Computed values

cubic AlAcO3 [Pm-3m] | DFT (r2SCAN) | cell volume 57.65 Å³ | number of formula units Z 1